Computed values

Task: estimate the DFT-r2SCAN result for Y3Rh2Si3 [Cmcm, #63].
Answer: average Bader volume per Y atom 15.5 Å3, average Bader volume per Rh atom 22.1 Å3 and average Bader volume per Si atom 20.7 Å3

Task: estimate the r2SCAN+U result for Fe9Ti7O24 [P1, #1].
Answer: average Bader volume per Fe atom 9.0 Å3, average Bader volume per Ti atom 7.0 Å3 and average Bader volume per O atom 12.2 Å3

Task: estimate the r2SCAN+U result for CuOsF6 [P-1].
Answer: average Bader volume per Cu atom 9.4 Å3, average Bader volume per Os atom 11.5 Å3 and average Bader volume per F atom 13.3 Å3

Q: What does DFT-r2SCAN give for Nb2Pd9Sb [P4/mmm, #123]?
A: The average Bader volume per Nb atom is 12.8 Å3, the average Bader volume per Pd atom is 16.0 Å3 and the average Bader volume per Sb atom is 18.9 Å3.

Task: estimate the DFT-r2SCAN result for Mg6PtAg5 [Cmmm].
Answer: average Bader volume per Mg atom 6.0 Å3, average Bader volume per Pt atom 33.8 Å3 and average Bader volume per Ag atom 28.1 Å3

Task: estimate the DFT-r2SCAN result for Mg2Rh4GaSn [P4/mmm, #123].
Answer: average Bader volume per Mg atom 5.0 Å3, average Bader volume per Rh atom 19.7 Å3, average Bader volume per Ga atom 12.5 Å3 and average Bader volume per Sn atom 16.1 Å3

Q: What does DFT-r2SCAN give for TbDySi2O7 [C2, #5]?
A: The average Bader volume per Tb atom is 14.5 Å3, the average Bader volume per Dy atom is 14.1 Å3, the average Bader volume per Si atom is 2.8 Å3 and the average Bader volume per O atom is 15.7 Å3.

Q: What does DFT-r2SCAN give for Sc4AlGe7 [I-4m2, #119]?
A: The average Bader volume per Sc atom is 11.3 Å3, the average Bader volume per Al atom is 14.3 Å3 and the average Bader volume per Ge atom is 22.9 Å3.

Task: estimate the r2SCAN+rVV10 result for Ag4ZnCl6 [Cc, #9].
Answer: average Bader volume per Ag atom 21.4 Å3, average Bader volume per Zn atom 11.6 Å3 and average Bader volume per Cl atom 26.7 Å3

Q: What does r2SCAN+rVV10 give for TlSnAsSe3 [P2_1/m, #11]?
A: The average Bader volume per Tl atom is 29.3 Å3, the average Bader volume per Sn atom is 24.9 Å3, the average Bader volume per As atom is 17.9 Å3 and the average Bader volume per Se atom is 28.5 Å3.

Q: What does r2SCAN+rVV10 give for K5PaSe5 [C2/m, #12]?
A: The average Bader volume per K atom is 22.3 Å3, the average Bader volume per Pa atom is 21.1 Å3 and the average Bader volume per Se atom is 43.6 Å3.

Q: What does DFT-r2SCAN give for V2MoRu3 [P4/mmm]?
A: The average Bader volume per V atom is 8.8 Å3, the average Bader volume per Mo atom is 14.8 Å3 and the average Bader volume per Ru atom is 16.8 Å3.

Task: estimate the r2SCAN+U result for LaNiF7 [P2_1/c, #14].
Answer: average Bader volume per La atom 17.7 Å3, average Bader volume per Ni atom 6.0 Å3 and average Bader volume per F atom 14.2 Å3

Q: What does DFT-r2SCAN give for Li3LaSb2 [P-3m1, #164]?
A: The average Bader volume per Li atom is 3.9 Å3, the average Bader volume per La atom is 24.6 Å3 and the average Bader volume per Sb atom is 51.5 Å3.

Q: What does DFT-r2SCAN give for EuGe3 [P6_3/mmc, #194]?
A: The average Bader volume per Eu atom is 19.9 Å3 and the average Bader volume per Ge atom is 22.4 Å3.

Q: What does r2SCAN+rVV10 give for Cu2In2Te3S [C2, #5]?
A: The average Bader volume per Cu atom is 16.3 Å3, the average Bader volume per In atom is 23.0 Å3, the average Bader volume per Te atom is 37.8 Å3 and the average Bader volume per S atom is 26.8 Å3.

Task: estimate the r2SCAN+rVV10 result for La2MgAs2 [P4/mbm].
Answer: average Bader volume per La atom 23.2 Å3, average Bader volume per Mg atom 16.8 Å3 and average Bader volume per As atom 33.0 Å3

Task: estimate the DFT-r2SCAN result for Na2Cd2O3 [P2_1/c, #14].
Answer: average Bader volume per Na atom 8.9 Å3, average Bader volume per Cd atom 19.0 Å3 and average Bader volume per O atom 17.0 Å3

Q: What does DFT-r2SCAN give for NiPdGa [P4/nmm, #129]?
A: The average Bader volume per Ni atom is 11.5 Å3, the average Bader volume per Pd atom is 17.1 Å3 and the average Bader volume per Ga atom is 11.4 Å3.

Q: What does DFT-r2SCAN give for Ca2MgRh4Ge3 [P-4m2, #115]?
A: The average Bader volume per Ca atom is 13.4 Å3, the average Bader volume per Mg atom is 5.9 Å3, the average Bader volume per Rh atom is 23.2 Å3 and the average Bader volume per Ge atom is 18.2 Å3.

Task: estimate the r2SCAN+rVV10 result for K3Cr3TaSe8 [R-3m, #166].
Answer: average Bader volume per K atom 21.1 Å3, average Bader volume per Cr atom 10.9 Å3, average Bader volume per Ta atom 14.1 Å3 and average Bader volume per Se atom 31.8 Å3

Task: estimate the r2SCAN+rVV10 result for HgAuUTe3 [Cmcm, #63].
Answer: average Bader volume per Hg atom 28.1 Å3, average Bader volume per Au atom 24.7 Å3, average Bader volume per U atom 21.8 Å3 and average Bader volume per Te atom 33.2 Å3

Task: estimate the DFT-r2SCAN result for Mn10Ge3Si3 [P-62m, #189].
Answer: average Bader volume per Mn atom 11.8 Å3, average Bader volume per Ge atom 16.0 Å3 and average Bader volume per Si atom 15.5 Å3

Q: What does r2SCAN+U give for SnGeVO6 [P4_2nm, #102]?
A: The average Bader volume per Sn atom is 9.6 Å3, the average Bader volume per Ge atom is 6.2 Å3, the average Bader volume per V atom is 6.9 Å3 and the average Bader volume per O atom is 11.8 Å3.

Q: What does r2SCAN+rVV10 give for TlZnInBr4 [P2_1/m, #11]?
A: The average Bader volume per Tl atom is 31.1 Å3, the average Bader volume per Zn atom is 13.1 Å3, the average Bader volume per In atom is 31.2 Å3 and the average Bader volume per Br atom is 36.3 Å3.

Q: What does DFT-r2SCAN give for K2ScF5 [C2/m, #12]?
A: The average Bader volume per K atom is 19.0 Å3, the average Bader volume per Sc atom is 8.1 Å3 and the average Bader volume per F atom is 15.9 Å3.

Q: What does DFT-r2SCAN give for Ba2Ni5Sn4 [C2/m, #12]?
A: The average Bader volume per Ba atom is 28.9 Å3, the average Bader volume per Ni atom is 15.6 Å3 and the average Bader volume per Sn atom is 27.7 Å3.

Q: What does DFT-r2SCAN give for ScZr5Ru6 [Cmmm]?
A: The average Bader volume per Sc atom is 10.0 Å3, the average Bader volume per Zr atom is 13.0 Å3 and the average Bader volume per Ru atom is 21.8 Å3.

Q: What does r2SCAN+rVV10 give for Ba5P8 [C2/m, #12]?
A: The average Bader volume per Ba atom is 28.8 Å3 and the average Bader volume per P atom is 30.0 Å3.

Task: estimate the DFT-r2SCAN result for CaTaNb2O8 [Cmmm, #65].
Answer: average Bader volume per Ca atom 11.1 Å3, average Bader volume per Ta atom 8.9 Å3, average Bader volume per Nb atom 10.0 Å3 and average Bader volume per O atom 13.6 Å3

Task: estimate the DFT-r2SCAN result for MgZnO2 [P3m1, #156].
Answer: average Bader volume per Mg atom 4.7 Å3, average Bader volume per Zn atom 10.4 Å3 and average Bader volume per O atom 13.8 Å3

Q: What does r2SCAN+rVV10 give for C16H13Cl5CoN4 [P-1, #2]?
A: The average Bader volume per Co atom is 12.6 Å3, the average Bader volume per C atom is 9.7 Å3, the average Bader volume per N atom is 13.2 Å3, the average Bader volume per H atom is 4.8 Å3 and the average Bader volume per Cl atom is 32.3 Å3.